Mg2MnPd4Sb [R-3m]
functional: r2SCAN
enthalpy of formation: -0.60 eV atom⁻¹

HfZrTi [P-6m2]
functional: r2SCAN
enthalpy of formation: 0.02 eV atom⁻¹

LuScGe2 [Amm2]
functional: HSE06
remark: doubtful: it includes the strain energy of another functional's geometry
enthalpy of formation: -0.88 eV atom⁻¹

Be2BiP3Sn2 [C2]
functional: PBEsol
enthalpy of formation: -0.08 eV atom⁻¹

BrCoTe [P21/m]
functional: SCAN
remark: doubtful: it includes the strain energy of another functional's geometry
enthalpy of formation: -0.43 eV atom⁻¹

Pb2STe [Pmc21]
functional: r2SCAN
enthalpy of formation: -0.51 eV atom⁻¹

Co5Ni [P2/m]
functional: r2SCAN
enthalpy of formation: -0.01 eV atom⁻¹

Ba2CuP2Zn [P-6m2]
functional: vdW-DF-cx
enthalpy of formation: -0.78 eV atom⁻¹

CuPbH6 [R-3m]
functional: r2SCAN
enthalpy of formation: 0.50 eV atom⁻¹

TlPbMnCl6 [P1]
functional: r2SCAN+U+rVV10
enthalpy of formation: -1.27 eV atom⁻¹

CdHgMg2Te4 [P3m1]
functional: PBEsol
enthalpy of formation: -0.54 eV atom⁻¹

Mo3Cr2 [P4/mmm]
functional: PBEsol
enthalpy of formation: 0.07 eV atom⁻¹